* cubic SrTiO3(110)/orthorhombic BaZnF4(110): r²SCAN+rVV10 work of separation 1.23 J/m², shortest distance across 1.96 Å, interface dipole 0.143 eV
* hexagonal TaSi2(10-10)/β-Mo2N(101): r²SCAN+rVV10 work of separation 5.24 J/m², shortest distance across 2.15 Å, contact potential 0.210 eV
* tetragonal Ba2CaWO6(001)/tetragonal AlInP2(100) [zincblende (110)]: r²SCAN+rVV10 work of separation 1.25 J/m², shortest distance across 1.78 Å, interface dipole -3.31 eV
* Fm-3m MgO(100) on P63/mmc MoTe2(0001), fit 2: r²SCAN+rVV10 work of separation 0.422 J/m², shortest distance across 3.22 Å, interface dipole -0.121 eV
* cubic LaRu2(100)/tetragonal TiSb2(101), coincidence cell 2: r²SCAN+rVV10 work of separation 3.00 J/m², shortest distance across 2.41 Å, contact potential -0.625 eV
* cubic LaZn(100)/orthorhombic Ag2SiO3(001): r²SCAN+rVV10 (remark: this method failed a lab check: work of separation) work of separation 3.23 J/m²
* MAX-phase Ti2AlN(0001)/orthorhombic BaZnF4(110): r²SCAN+rVV10 (remark: this method failed a lab check: work of separation) work of separation 2.23 J/m²
* tetragonal Nb4O5(100)/orthorhombic Sc2Te3(001): r²SCAN+rVV10 (remark: this method failed a lab check: work of separation) work of separation 1.55 J/m²